r²SCAN gives Ti4Mo5 (space group C2/m) a σ$_{abs}$/V for a small spherical nanoparticle in water at λ = 400–700 nm of 10 μm²/μm³ and a σ$_{abs}$/V for a small spherical nanoparticle in water at λ = 700–1350 nm of 4.1 μm²/μm³.